| crystal | space group | case | functional | remark | phonon thermal conductivity along the a axis [W/(m K)] | lattice contribution to the b-axis thermal conductivity [W/(m K)] | lattice thermal conductivity κ_l in the c direction [W/(m K)] |
|---|---|---|---|---|---|---|---|
| Ni₂P₅O₁₅ | #13 | calculated at 300 K | r2SCAN+U | metallic, and in good metals electrons carry most of the heat; the lattice part leaves out scattering by electrons, so may be too high | 2.0 | 1.3 | 1.9 |